Calculated properties

r²SCAN+rVV10 predicts that trigonal As1 Cd1 Sn2 (space group #164) has a heat of formation of -0.07 eV/atom.
MS0 predicts that monoclinic Al1 As1 Ga1 Sb1 (space group #10) has a heat of formation of -0.13 eV/atom.
PET-OMAD-S (machine-learned potential) gives HfNbAs (space group P4/nmm) a heat of formation of -0.74 eV/atom.
r2SCAN predicts that cubic Co1 Ga1 Ru1 Ta1 (space group #216) has a heat of formation of -0.44 eV/atom.
AM05 gives TiPt5 (space group Cmmm) (remark: doubtful: it includes the strain energy of another functional's geometry) a heat of formation of -0.62 eV/atom.
r2SCAN gives orthorhombic Ag1 Al3 Cu4 (space group #51) a heat of formation of -0.16 eV/atom.
r2SCAN gives cubic N1 Sc6 Zn2 (space group #225) a heat of formation of -0.65 eV/atom.
rev-vdW-DF2 predicts that tetragonal Ag4 Ge3 Sr1 (space group #123) (remark: doubtful: it includes the strain energy of another functional's geometry) has a heat of formation of -0.13 eV/atom.
LDA gives HfSn2Se6 (space group C2/m) (remark: doubtful: it includes the strain energy of another functional's geometry) a heat of formation of -0.65 eV/atom.
B3LYP gives Si16TeS31 (space group C2) a heat of formation of -0.67 eV/atom.
rev-vdW-DF2 predicts that hexagonal At2 Zn1 (space group #186) has a heat of formation of -0.50 eV/atom.
r2SCAN gives tetragonal K1 Li1 Te1 (space group #129) a heat of formation of -1.27 eV/atom.
r2SCAN predicts that triclinic C2 Cs1 O6 Pr1 (space group #2) has a heat of formation of -2.29 eV/atom.
r2SCAN predicts that tetragonal Cu1 Si2 V1 (space group #139) has a heat of formation of -0.14 eV/atom.
r2SCAN predicts that cubic Ca1 Cd1 Cs2 F6 (space group #225) has a heat of formation of -3.24 eV/atom.
PBEsol gives orthorhombic Al1 Cu1 Ta1 (space group #74) a heat of formation of -0.28 eV/atom.